Calculations on MgTiAu<sub>2</sub> [Fm-3m] with r²SCAN yield a bare Drude plasma energy of 4.80 eV, a first (lowest) plasmon energy of 11.22 eV, a percentage of solar radiation absorbed by an opaque slab of 45 %, a T<sub>lum</sub> (film thickness 10 nm) of 34 % and a ⟨ε<sub>2</sub>^inter⟩ (800–2500 nm) of 29.

Calculations on Ca<sub>2</sub>AgIn [P4/mmm] with r²SCAN yield a bare Drude plasma energy of 5.68 eV, a first (lowest) plasmon energy of 10.49 eV, a negative of the ratio of the real to the imaginary part of the permittivity at 633 nm of 0.57, a percentage of solar radiation absorbed by an opaque slab of 34 %, a T<sub>lum</sub> (film thickness 10 nm) of 45 % and a width of the hyperbolic region of 0.00 eV.

With r²SCAN, we obtain for Pd<sub>3</sub>Pt<sub>3</sub>Ge<sub>2</sub> [Pmmm] a bare Drude plasma energy of 2.35 eV, a lowest bare plasma energy over all polarisations of 2.24 eV, a first (lowest) plasmon energy of 14.99 eV, a percentage of solar radiation absorbed by an opaque slab of 40 %, a T<sub>lum</sub> (film thickness 10 nm) of 9 % and a width of the hyperbolic region of 0.00 eV.

Calculations on FeNi<sub>3</sub> [Pmmn] with r²SCAN yield a bare Drude plasma energy of 6.14 eV, a lowest bare plasma energy over all polarisations of 6.07 eV, a negative of the ratio of the real to the imaginary part of the permittivity at 633 nm of 0.15, a percentage of solar radiation absorbed by an opaque slab of 33 %, a T<sub>lum</sub> (film thickness 10 nm) of 12 % and a width of the hyperbolic region of 0.00 eV.

With r²SCAN, we obtain for YGaSn<sub>2</sub> [P4/mmm] a bare Drude plasma energy of 6.30 eV, a lowest bare plasma energy over all polarisations of 5.20 eV, a first (lowest) plasmon energy of 13.85 eV, a negative of the ratio of the real to the imaginary part of the permittivity at 633 nm of 0.70, a percentage of solar radiation absorbed by an opaque slab of 25 % and a T<sub>lum</sub> (film thickness 10 nm) of 15 %.

Calculations on Ti<sub>3</sub>Rh<sub>2</sub>Au [P4/mmm] with r²SCAN yield a bare Drude plasma energy of 4.07 eV, a lowest bare plasma energy over all polarisations of 3.41 eV, a first (lowest) plasmon energy of 11.51 eV, a negative of the ratio of the real to the imaginary part of the permittivity at 633 nm of 0.18, a percentage of solar radiation absorbed by an opaque slab of 40 % and a T<sub>lum</sub> (film thickness 10 nm) of 28 %.

Calculations on ErPtAs [P6<sub>3</sub>/mmc] with r²SCAN yield a bare Drude plasma energy of 3.19 eV, a lowest bare plasma energy over all polarisations of 2.73 eV, a first (lowest) plasmon energy of 14.98 eV, a percentage of solar radiation absorbed by an opaque slab of 51 %, a T<sub>lum</sub> (film thickness 10 nm) of 34 % and a width of the hyperbolic region of 0.02 eV.

With r²SCAN, we obtain for Sr<sub>2</sub>Ag<sub>4</sub>GaSn<sub>3</sub> [P-4m2] a bare Drude plasma energy of 5.24 eV, a lowest bare plasma energy over all polarisations of 4.59 eV, a first (lowest) plasmon energy of 11.45 eV, a negative of the ratio of the real to the imaginary part of the permittivity at 633 nm of 1.1, a percentage of solar radiation absorbed by an opaque slab of 34 % and a T<sub>lum</sub> (film thickness 10 nm) of 50 %.